First-principles data

| crystal | space group | case | functional | remark | result |
|---|---|---|---|---|---|
| ordered Mg0.25Zn0.75O | Pmn2_1 | Li replacing Mg | DD-RSH-CAM | further charges may be stable | transition level ε(0/-1) measured from the VBM 1.83 eV; transition level ε(0/-1) measured down from the CBM 3.06 eV |
| bismuth tantalum oxide BiTa7O19 | P-6c2 | interstitial Ta | DD-RSH-CAM | - | transition level ε(+5/+3) measured from the VBM 4.20 eV; transition level ε(+5/+3) measured down from the CBM 1.04 eV; transition level ε(+3/+1) measured from the VBM 4.46 eV; transition level ε(+3/+1) measured down from the CBM 0.78 eV |
| barium terbium sulfide BaTb2S4 | Pnma | N replacing S, site 4c at 0.08 0.25 0.58 | DFT-HSE06 | 4f levels left out | transition level ε(+2/+1) measured from the VBM 0.71 eV; transition level ε(+2/+1) measured down from the CBM 1.87 eV; transition level ε(+1/-1) measured from the VBM 0.74 eV; transition level ε(+1/-1) measured down from the CBM 1.84 eV |
| barium aluminum oxide BaAl4O7 | Pmn2_1 | Ti replacing Al, site 4b at 0.12 0.68 0.48 | DFT-HSE06 | - | transition level ε(+1/0) measured from the VBM 4.60 eV; transition level ε(+1/0) measured down from the CBM 1.45 eV |
| Se2O5 | P21/c | F on O's site, site 4e at 0.21 0.61 0.88 | r2SCAN+rVV10 with HSE06 band edges | further charges may be stable | transition level ε(+1/-1) measured from the VBM 1.93 eV; transition level ε(+1/-1) measured down from the CBM 2.75 eV |
| HfZrO4 | Pc | vacancy of Hf next to a vacancy of O, an ordered alloy | DFT-HSE06 | v_Hf–v_O(-4) may not be converged; v_Hf–v_O(-6) may not be converged | transition level ε(-4/-6) measured from the VBM 5.53 eV; transition level ε(-4/-6) measured down from the CBM 0.05 eV |
| BiBrO2Sr | Cmcm | O vacancy | DD-RSH-CAM | further charges may be stable | transition level ε(+2/0) measured from the VBM 2.76 eV; transition level ε(+2/0) measured down from the CBM 2.51 eV; transition level ε(0/-1) measured from the VBM 4.51 eV; transition level ε(0/-1) measured down from the CBM 0.76 eV; transition level ε(-1/-2) measured from the VBM 4.91 eV; transition level ε(-1/-2) measured down from the CBM 0.36 eV |
| Ca3SeS2 | P-3m1 | Se vacancy | r2SCAN with HSE06 band edges | further charges may be stable | transition level ε(+2/+1) measured from the VBM 1.52 eV; transition level ε(+2/+1) measured down from the CBM 1.59 eV; transition level ε(+1/0) measured from the VBM 2.58 eV; transition level ε(+1/0) measured down from the CBM 0.53 eV |
| bixbyite In2O3 | Ia-3 | Sb replacing In, site 8a at 0 0 0 | r2SCAN with HSE06 band edges | further charges may be stable | transition level ε(+2/+1) measured from the VBM 2.50 eV; transition level ε(+2/+1) measured down from the CBM 0.10 eV; transition level ε(+1/0) measured down from the CBM 0.03 eV |
| B12MgSi2 | Pnma | Sb replacing Si, site 4c at 0.42 0.25 0.1 | DD-RSH-CAM | further charges may be stable | transition level ε(+1/0) measured from the VBM 2.65 eV; transition level ε(+1/0) measured down from the CBM 0.09 eV |
| CuPdS3Sb | P2_12_12_1 | Sb vacancy | DFT-HSE06 | further charges may be stable | transition level ε(+1/-1) measured from the VBM 0.40 eV; transition level ε(+1/-1) measured down from the CBM 0.95 eV; transition level ε(-1/-3) measured from the VBM 1.02 eV; transition level ε(-1/-3) measured down from the CBM 0.33 eV |
| AgDy3GeS7 | P6_3 | Sb replacing Ge | r2SCAN with HSE06 band edges | 4f levels left out | transition level ε(+1/0) measured from the VBM 1.67 eV; transition level ε(+1/0) measured down from the CBM 1.26 eV; transition level ε(0/-1) measured from the VBM 1.81 eV; transition level ε(0/-1) measured down from the CBM 1.11 eV |
| BLa3N2O3 | Pnma | C replacing O, site 4c at 0.4 0.25 0.42 | r2SCAN with HSE06 band edges | - | transition level ε(-1/-2) measured from the VBM 1.98 eV; transition level ε(-1/-2) measured down from the CBM 0.17 eV |
| O9Te2V2 | P2_1/c | H interstitial | DFT-HSE06 | - | transition level ε(+1/0) measured from the VBM 1.64 eV; transition level ε(+1/0) measured down from the CBM 1.60 eV |
| ordered Sc0.125Al0.875N | Cm | interstitial Al | r2SCAN with HSE06 band edges | - | transition level ε(+1/0) measured from the VBM 4.34 eV; transition level ε(+1/0) measured down from the CBM 1.01 eV |
| beta-P4Ru | - | O replacing P, site 2i at 0.27 0.43 0.45 | DD-RSH-CAM | - | transition level ε(+1/0) measured from the VBM 0.87 eV; transition level ε(+1/0) measured down from the CBM 0.90 eV; transition level ε(0/-1) measured from the VBM 1.32 eV; transition level ε(0/-1) measured down from the CBM 0.46 eV |
| amorphous AlN | - | interstitial K, mean over sites | DFT-HSE06 | this method failed its lab check in oxides; a learned potential made the glass; the carrier often lies away from the defect | transition level ε(+1/0) measured from the VBM 2.94 eV; transition level ε(+1/0) measured down from the CBM 0.58 eV |
| Ba2CaBi2 intermetallic | Cmc2_1 | O replacing Bi, site 4a at 0 0.18 0.74 | r2SCAN+rVV10 with HSE06 band edges | - | transition level ε(+1/0) measured from the VBM 0.98 eV; transition level ε(+1/0) measured down from the CBM 0.38 eV |
| anti-K2NiF4-type Ca4OSb2 | - | O vacancy | DFT-HSE06 | further charges may be stable | transition level ε(+1/0) measured from the VBM 1.02 eV; transition level ε(+1/0) measured down from the CBM 0.52 eV |
| α-F2HK | - | Pm replacing K | r2SCAN with HSE06 band edges | 4f levels left out | transition level ε(+2/0) measured from the VBM 7.29 eV; transition level ε(+2/0) measured down from the CBM 2.11 eV |
| a-La–Si–O (18.2 at.% La, 18.2 at.% Si and 63.6 at.% O) | - | La vacancy, mean over sites | DFT-HSE06 | this method failed its lab check; a learned potential made the glass | transition level ε(-1/-2) measured from the VBM 2.58 eV; transition level ε(-1/-2) measured down from the CBM 3.26 eV; transition level ε(-2/-3) measured from the VBM 1.62 eV; transition level ε(-2/-3) measured down from the CBM 4.21 eV; transition level ε(-1/-3) measured from the VBM 2.10 eV; transition level ε(-1/-3) measured down from the CBM 3.73 eV |
| HNdO5S | P2_1/c | interstitial O | r2SCAN with HSE06 band edges | 4f levels left out | transition level ε(-1/-2) measured from the VBM 3.51 eV; transition level ε(-1/-2) measured down from the CBM 3.87 eV |
| lanthanum bismuth oxide LaBiO4 | C2/c | interstitial Bi | DD-RSH-CAM | - | transition level ε(+3/+1) measured from the VBM 2.65 eV; transition level ε(+3/+1) measured down from the CBM 0.78 eV |
| ordered GeSe0.875S0.125 | P-1 | As replacing Ge, site 2i at 0.35 0.46 0.12 | r2SCAN+rVV10 with HSE06 band edges | - | transition level ε(+1/-1) measured from the VBM 0.88 eV; transition level ε(+1/-1) measured down from the CBM 0.53 eV |
| corundum (Al2O3) | - | complex of La replacing Al and Hf replacing Al | PBE0 | some electrons of Hf_Al–La_Al(-2) may be the host's own; the host may rearrange around Hf_Al–La_Al(-2) | transition level ε(-1/-2) measured from the VBM 8.20 eV |
| AgO5PSn | C2/c | O vacancy, site 8f at 0.18 0.42 0.9 | r2SCAN with HSE06 band edges | further charges may be stable | transition level ε(+2/0) measured from the VBM 1.81 eV; transition level ε(+2/0) measured down from the CBM 1.38 eV; transition level ε(0/-2) measured from the VBM 3.11 eV; transition level ε(0/-2) measured down from the CBM 0.08 eV |
| ordered Mg0.5Hg0.5SnAs2 | I-4 | Li replacing Mg | DD-RSH-CAM | - | transition level ε(0/-1) measured from the VBM 0.01 eV; transition level ε(0/-1) measured down from the CBM 0.49 eV |
| erbium hafnium sulfide Er2HfS5 | Pnma | Hf vacancy | r2SCAN with HSE06 band edges | further charges may be stable; 4f levels left out | transition level ε(-2/-4) measured from the VBM 1.38 eV; transition level ε(-2/-4) measured down from the CBM 0.69 eV |
| calcium tantalum oxide Ca2Ta2O7 | C2/m | interstitial O | DFT-HSE06 | - | transition level ε(+2/+1) measured from the VBM 0.32 eV; transition level ε(+2/+1) measured down from the CBM 5.93 eV; transition level ε(+1/0) measured from the VBM 0.95 eV; transition level ε(+1/0) measured down from the CBM 5.30 eV; transition level ε(0/-1) measured from the VBM 3.38 eV; transition level ε(0/-1) measured down from the CBM 2.87 eV |
| ordered AgGa0.5Al0.5Te2 | I-4 | Te vacancy | DFT-HSE06 | - | transition level ε(+2/0) measured from the VBM 0.42 eV; transition level ε(+2/0) measured down from the CBM 1.22 eV; transition level ε(0/-1) measured from the VBM 0.93 eV; transition level ε(0/-1) measured down from the CBM 0.72 eV; transition level ε(-1/-2) measured from the VBM 1.14 eV; transition level ε(-1/-2) measured down from the CBM 0.51 eV |
| strontium scandium fluoride SrSc2F8 | C2/m | F vacancy, site 4i at 0.39 0 0.22 | r2SCAN with HSE06 band edges | - | transition level ε(+1/0) measured from the VBM 7.03 eV; transition level ε(+1/0) measured down from the CBM 1.07 eV |
| scandium indium selenide ScInSe2 | R3m | H interstitial | r2SCAN+rVV10 with HSE06 band edges | - | transition level ε(0/-1) measured from the VBM 0.00 eV; transition level ε(0/-1) measured down from the CBM 0.39 eV |